Calculated properties

Q: What does r2SCAN+U give for SrCoWO6 (space group C2)?
A: The minimum Co–O interatomic distance is 1.85 Å, the minimum W–O interatomic distance is 1.90 Å and the minimum Sr–O interatomic distance is 2.53 Å.